{"compound": "NiSr₂N₂", "space_group": "No. 139", "method": "r2SCAN", "mean spins with what they induce (Ni) [μB]": 1.88}
{"compound": "Mo₂La₂O₇", "space_group": "No. 88", "method": "r2SCAN+U", "mean spins with what they induce (Mo) [μB]": 2}
{"compound": "Cs3RbRh2O6", "space_group": "C2/m", "method": "r2SCAN+rVV10", "mean spins with what they induce (Rh) [μB]": 1}
{"compound": "Pb₃Mn₃TeO₁₄P₂", "space_group": "No. 150", "method": "r2SCAN+U", "mean spins with what they induce (Mn) [μB]": 5}